First-principles data

GLLB-SC run on BeCdGe2P4 (I-4, #82) finished: average electron effective mass = 0.28 m_e
r²SCAN with HSE06 band edges run on Yb3Ge5/InAlAs2(110) stack (remark: this method failed a lab check: a barrier's change between two contacts on one III–V crystal; this method failed a lab check: a barrier's change between two nitrides or other such compounds on Si or Ge) finished: barrier height ΦBn = 0.25 eV, barrier height ΦBp = 1.11 eV
r2SCAN run on lead mercury zirconium oxide (Pb16HgZr15O48) (P1, #1), (110) face (remark: perhaps lowered by a distortion) finished: specific surface energy = 0.79 J m-2
r²SCAN+rVV10 run on SnTe2 (I4/mmm) finished: mean Bader basin volume V_Bader of Sn = 25.0 Å3, mean Bader basin volume V_Bader of Te = 34.6 Å3
r2SCAN run on Mn2Fe2NiIrAl2 (P-4m2, #115) finished: electronic density of states N(EF) with SO coupling = 0.61 per eV per atom, spin-orbit-corrected cohesive energy E_coh = 4.58 eV/atom
PBEsol run on AlB2-type TiB2 (P6/mmm, #191), lithium incorporated on the titanium sublattice, substitution level 1/8 finished: electronic DOS in a window of about ±0.4 eV centered on the Fermi energy = 0.185 states/eV per atom
r2SCAN run on Sc5Ni2Ru intermetallic (I4/mcm, #140) finished: unscreened plasma energy of the conduction electrons = 1.97 eV, minimum Drude plasma frequency over polarization directions = 1.80 eV, lowest plasmon frequency = 12.22 eV, solar energy absorption of an opaque layer = 43 %, fraction of daylight transmitted by a 10-nm-thick film = 22 %, spectral width of the indefinite-permittivity range = 0.00 eV
HSE06 run on lead zirconium oxide (PbZrO3) (Amm2, #38), XPS Pb 4f7/2 signal finished: binding energy EB (E_VBM = 0) = 135.04 eV